compound & space group & theory & result \\
\hline
CaY2Au3 & P4/mmm & PET-OMat-S (machine-learned potential) & cell volume V 143.1 Å³; number of formula units Z 1 \\
Al$_{2}$CoRu & Fm$\bar{3}$m & optB88-vdW & volume of the conventional unit cell (16 atoms) 202.5 Å³; volume per atom 12.65 Å³ \\
CaRaSe$_{2}$ & R$\bar{3}$m & DFT-PBEsol & unit cell volume (hexagonal axes) 376.8 Å³; number of atoms in the cell 12; volume per atom 31.40 Å³ \\
Sr2Pt4In3 & Cmce & DFT-PBEsol & unit cell volume (36 atoms) 758.2 Å³ \\
AlPd$_{2}$Mg$_{2}$ & Immm & PET-OMAD-S (machine-learned potential) & unit cell volume 172.3 Å³; number of atoms in the cell 10 \\
NaBiTi$_{2}$O$_{6}$ (sodium bismuth titanate) & P4/mmm & DFT-r2SCAN & volume of the unit cell 116.1 Å³; number of atoms in the cell 10; volume per atom 11.61 Å³ \\
La$_{2}$CaTe$_{3}$ & Immm & r2SCAN+rVV10 & unit-cell volume 397.0 Å³; number of atoms in the cell 12; volume per atom 33.08 Å³ \\
orthorhombic tin monosulfide & Pnma & DFT-PBE & volume of the conventional unit cell 204.3 Å³; number of atoms in the cell 8; volume per atom 25.54 Å³ \\
Al$_{3}$Ni$_{2}$Ag & P2/m & PET-OMat-S (machine-learned potential) & unit cell volume (6 atoms) 82.13 Å³ \\
SnMg$_{4}$S$_{5}$ & Immm & PET-OMAD-S (machine-learned potential) & cell volume 374.9 Å³; number of atoms in the cell 20 \\
C10H14MgN4O8 & P-1 & r2SCAN+rVV10 & unit-cell volume 333.4 Å³; number of formula units Z 1 \\
WB$_{4}$ (tungsten tetraboride) & P6$_{3}$/mmc & LAK & volume of the conventional unit cell 83.70 Å³; number of formula units Z 2 \\
Sn4Te3Se & Pm-3m & DFT-PBEsol & conventional cell volume 238.4 Å³; number of formula units Z 1 \\
Pb$_{2}$Rh & I4/mcm & DFT-r2SCAN & cell volume V 267.1 Å³; number of formula units Z 4 \\
VCsF$_{3}$ & R$\bar{3}$m & r2SCAN+U & volume of the unit cell (hexagonal axes) 773.1 Å³; number of formula units Z 9; volume per atom 17.18 Å³ \\
La2PdCu3Ge4 & P-4m2 & DFT-r2SCAN & unit cell volume (10 atoms) 184.8 Å³ \\